With r2SCAN, we obtain for AlRhO3 (space group R-3) (remark: without LO-TO splitting) a top optical phonon of 716 cm⁻¹.

With PBEsol, we obtain for B2 ScAg (space group #221) (remark: without LO-TO splitting) a top optical phonon of 168 cm⁻¹.